Simulation summary

PET-MAD-S 1.6 (machine-learned potential) predicts that Hf2ZnAl3 (R-3m) has a conventional cell volume (hexagonal axes) of 299.4 Å³ and a number of atoms in the cell of 18. Hartree-Fock predicts that TlSe-type InGaTe2 has a volume of the conventional unit cell (16 atoms) of 614.8 Å³. r²SCAN gives O3 Rb2 Zn2 (Pbam, #55) a cell volume (Z = 2) of 264.6 Å³. r²SCAN predicts that ScIr3B2 (P6/mmm) has a unit cell volume (Z = 1) of 77.10 Å³ and a volume per atom of 12.85 Å³. r²SCAN predicts that Co1 Ga2 Pt1 Te6 (P2_1/m, #11) has a cell volume (20 atoms) of 567.4 Å³. DFT-LDA predicts that C2 Pt1 Rb2 (P-3m1, #164) has a unit cell volume of 121.8 Å³ and a number of atoms in the cell of 5. MACE-MPA-0 (machine-learned potential) predicts that Cr1 Fe1 Ni2 (Pmmm, #47) has a unit cell volume (Z = 1) of 45.45 Å³. PET-OMAD-S (machine-learned potential) gives Ta5Nb3 (P4/mmm) a conventional cell volume of 141.0 Å³ and a number of formula units Z of 1. revPBE gives fluorite-type magnesium fluoride a volume of the unit cell of 128.8 Å³ and a number of formula units Z of 4. r²SCAN gives CrB4 (Pnnm) a volume of the conventional unit cell of 72.90 Å³ and a number of formula units Z of 2. rev-vdW-DF2 gives Cu2 O5 Ru1 (I4mm, #107) a volume of the unit cell of 266.8 Å³, a number of atoms in the cell of 16 and a volume per atom of 16.67 Å³. HISS+SOC gives Ag1 Ga5 Sc3 (P-62m, #189) a conventional cell volume of 159.7 Å³, a number of formula units Z of 1 and a volume per atom of 17.75 Å³. PET-OMat-S (machine-learned potential) predicts that Mg1 Sc1 Zn1 (P4/nmm, #129) has a unit-cell volume (Z = 2) of 121.3 Å³. HSE predicts that lanthanum dititanate (C2/m, #12) has a conventional cell volume of 362.3 Å³, a number of formula units Z of 2 and a volume per atom of 16.47 Å³. GGA-PBE gives hafnium silicate (P-4m2, #115) a volume of the unit cell (Z = 1) of 62.28 Å³. PET-MAD-S 1.6+D3(BJ) (machine-learned potential) gives At2 Ca3 I4 (P-1, #2) a volume of the conventional unit cell of 370.5 Å³ and a number of formula units Z of 1. MACE-MPA-0 (machine-learned potential) gives K3NaH2O2Cl2 (Pm) a unit cell volume of 207.9 Å³ and a number of atoms in the cell of 10. r²SCAN+rVV10 predicts that Al1 In1 Te4 Zn1 (I-4, #82) has a volume of the unit cell (14 atoms) of 445.3 Å³ and a volume per atom of 31.81 Å³. r²SCAN+rVV10 predicts that Ag2 Ba3 Sb4 Zn2 (P-3m1, #164) has a cell volume (11 atoms) of 333.0 Å³. r²SCAN gives ICl (P21/c) a conventional cell volume (Z = 8) of 597.3 Å³. rVV10 predicts that Au3 Ho1 (Pmmn, #59) has a cell volume V (Z = 2) of 164.5 Å³. r²SCAN gives B4 Ni1 W3 (Cm, #8) a cell volume V (Z = 2) of 159.9 Å³ and a volume per atom of 9.992 Å³. r²SCAN+D3 predicts that Br1 F4 La1 Rb2 (P4/mmm, #123) has a unit-cell volume of 174.2 Å³ and a number of formula units Z of 1. GGA-PBEsol gives C1 Sc1 Se1 Y1 (P6_3mc, #186) a unit cell volume (8 atoms) of 142.0 Å³ and a volume per atom of 17.74 Å³.